Computed values

Task: estimate the r2SCAN meta-GGA result for Y2Pt3Al4Si (P-4m2).
Answer: resistivity times mean free path along worst axis 40.7 ×10⁻¹⁶ Ω m²

Task: estimate the PET-MAD-S 1.6 (machine-learned potential) result for a (010)-oriented surface of Ba3WO6 (tribarium tungstate) (C2/m) (film thickness 12.1 Å).
Answer: surface energy 0.74 J/m2